compound	space group	method	remark	result
Na2Sb2B2O7	P-3m1, #164	r2SCAN+rVV10	-	volume of the unit cell 156.3 Å³; number of formula units Z 1
In3Al4As6Sb	Imm2, #44	PET-MAD-S 1.6 (machine-learned potential)	-	unit cell volume (28 atoms) 728.4 Å³; volume per atom 26.02 Å³
Ba3TiSe5	I4/mcm	GGA-PBEsol	-	unit cell volume (36 atoms) 1060 Å³
PbFCl-type calcium fluoride bromide	-	vdW-DF3-opt2	-	conventional cell volume (6 atoms) 118.4 Å³
Ta2O5 (tantalum(V) oxide)	Pmmn, #59	PET-OMAD-S (machine-learned potential)	doubtful	volume of the unit cell (14 atoms) 192.9 Å³
VTcF6	R-3, #148	PBE+U	-	conventional cell volume (hexagonal axes, Z = 3) 360.2 Å³; volume per atom 15.01 Å³
BaPbZr2O6	P4/mmm, #123	GGA-PBEsol	-	volume of the unit cell 144.1 Å³; number of atoms in the cell 10; volume per atom 14.41 Å³
Hf3TiN4Se2	Cm	PET-OMat-S (machine-learned potential)	-	volume of the unit cell 293.7 Å³; number of formula units Z 2; volume per atom 14.69 Å³
AgSb2Au	Cmmm, #65	DFT-LDA	-	cell volume (Z = 2) 172.2 Å³
LaCoInO5	P-1	r2SCAN+U	-	unit cell volume (Z = 4) 382.7 Å³
Ti3Ir2CuGaAl2	Amm2, #38	GAM	-	unit cell volume (18 atoms) 268.6 Å³
Pt (platinum)	-	r²SCAN	-	cell volume V (4 atoms) 61.16 Å³
CuHg2TeO6	C2/m	r²SCAN	-	unit cell volume 249.2 Å³; number of atoms in the cell 20; volume per atom 12.46 Å³
Hf4Cr	I4/m	vdW-DF3-opt1	-	cell volume (Z = 2) 192.4 Å³
AlB2-type chromium diboride	P6/mmm, #191	GGA-PBEsol	-	conventional cell volume 22.14 Å³; number of atoms in the cell 3; volume per atom 7.381 Å³
Sb4B3N3Te3	P3, #143	rev-vdW-DF2	-	unit-cell volume 300.6 Å³; number of formula units Z 1
Ba2Ni2O5	R-3m, #166	r2SCAN+U	-	unit cell volume (hexagonal axes, 27 atoms) 431.5 Å³
MoPt	P4/mmm, #123	MEAM (force field)	doubtful: it relaxed to a cell whose proportions differ from the given one's by over 8%	volume of the unit cell 29.68 Å³; number of atoms in the cell 2
β-PtO2	Pnnm	HSE06+D3	-	cell volume 62.16 Å³; number of formula units Z 2; volume per atom 10.36 Å³
Ir2Bi2SeS	P2_1, #4	vdW-DF3-opt1	-	conventional cell volume 244.6 Å³; number of formula units Z 2
In3Al3SiS8	P4_222, #93	r2SCAN+rVV10	-	volume of the conventional unit cell 705.0 Å³; number of formula units Z 2
C30H15IN9	P1	HSE06+D3(BJ)	-	volume of the conventional unit cell (55 atoms) 662.1 Å³
Ti2Si3C5	P3m1	r²SCAN	-	cell volume (Z = 1) 114.2 Å³
Cs2TaBr3ClI2	Fmm2, #42	MACE-MPA-0 (machine-learned potential)	-	volume of the unit cell (Z = 4) 1496 Å³; volume per atom 41.55 Å³